First-principles data

| formula | space group | method | λ_dip (reflectance) [nm] | dip reflectance [%] |
|---|---|---|---|---|
| Sr2LaSi4 | Immm | r2SCAN meta-GGA | 540 | 31 |